Compound  Symmetry  Case  Functional  Remark  Result
trigonal barium tin telluride (BaSn₂Te₃)  P3̄m1  -  HSE  -  electronic contribution to the dielectric constant 14.1; refractive index n 3.76; linear birefringence 0.585; sub-bandgap reflectance 0.336; optical polarizability 41.5 Å³ per formula unit
As5Te7I  Cm  -  r2SCAN + SOC  The undoped crystal's own electrons and holes change the coefficient by 10 μV/K or more up to 10¹⁹ per cm³ at 600 K and up to 10²⁰ at 900 K, and the second set's often at heavier doping and lower temperature too. Those values, of which some even have their sign reversed, hang on the gap, and on giving electrons and holes the same relaxation time. r2SCAN usually makes a gap too narrow. HSE06 gives these bands a gap of 0.57 eV  intrinsic Seebeck coefficient along the least conductive principal axis at 900 K -118 μV K⁻¹
tetragonal Ba₂LuO₃Br  P4/nmm  -  r²SCAN  -  magnitude of CQ(Br) 26.4 MHz; max. NQR freq. (Br) 13.2 MHz
tetragonal ordered Mg₀.₅Zn₀.₅Te  I4̄2d  -  r2SCAN+rVV10  -  vib. free energy (50 K) 26 meV atom⁻¹; vib. free energy (100 K) 20 meV atom⁻¹; vib. free energy (200 K) -5 meV atom⁻¹; vib. free energy (298 K) -41 meV atom⁻¹; vib. free energy (600 K) -193 meV atom⁻¹; vib. free energy (1000 K) -455 meV atom⁻¹
trigonal Ra₃Fe₂CmO₉  P3̄m1  -  HSE  -  calculated band gap 1.01 eV
SrLa3Ge8  P-4m2  -  r²SCAN  -  hyperbolic window width 0.00 eV; ⟨ε2^inter⟩ (800–2500 nm) 43
YMgInTe3  Cmcm  -  r2SCAN+rVV10  elastically unstable  second-order elastic constant C44 -2.7 GPa; second-order elastic constant C55 23.6 GPa; second-order elastic constant C66 22.1 GPa
orthorhombic platinum boride (PtB)  Pnma  -  HISS  -  calculated band gap 0.00 eV
amorphous Al₀.₆Si₀.₂₂Ti₀.₁₈Ox  -  -  r2SCAN+rVV10  a learned potential made the glass  isochoric specific heat capacity from harmonic phonons at 500 K 0.956 J g⁻¹ K⁻¹; isochoric specific heat capacity from harmonic phonons at 600 K 1.01 J g⁻¹ K⁻¹
thoreaulite (SnTa₂O₆)  -  Ta antisite on the Sn site (TaSn)  r2SCAN with HSE06 band edges  further charges may be stable  unpaired electron count at charge +3 0.00; unpaired electron count at charge +2 1; unpaired electron count at charge +1 2
zinc-blende InP  F-43m  C on P's site next to Zn on In's site  r²SCAN  C_P–Zn_In(+3) has rearranged away from the named sites; C_P–Zn_In(+2) can rearrange into a lower defect; the host may rearrange around C_P–Zn_In(+2); at or just beyond a band edge in HSE06  E(2+/3+) - E_VBM -0.34 eV
AgTeO4  C2/c  -  r²SCAN  -  E(VB) − E(VB−1) in the spin channel of the valence-band maximum 0.01 eV